{"formula": "Sc5Co2Te", "sg": "No. 140", "xc": "DFT-r2SCAN", "magnitude of ms(Co) with SOC [μB]": 0.71, "net spin moment μS from a spin-orbit calculation [μB per formula unit]": 1.11}
{"formula": "Hf3Mn2In3", "sg": "No. 189", "xc": "DFT-r2SCAN", "magnitude of ms(Hf) with SOC [μB]": 0.31, "magnitude of ms(Mn) with SOC [μB]": 3.25, "net spin moment μS from a spin-orbit calculation [μB per formula unit]": 4.98}
{"formula": "Sr2NpMoO6", "sg": "P21/c", "xc": "r2SCAN+U", "magnitude of ms(Np) with SOC [μB]": 1.83, "magnitude of ms(Mo) with SOC [μB]": 1.67, "net spin moment μS from a spin-orbit calculation [μB per formula unit]": 4.88}
{"formula": "AlSnIrO6", "sg": "No. 163", "xc": "DFT-r2SCAN", "magnitude of ms(Ir) with SOC [μB]": 0.64}